Computed values

* HfTaIr2 in Pm: DFT-PBEsol min. optical phonon freq. at Γ (imag. as negative) 89.87 cm^-1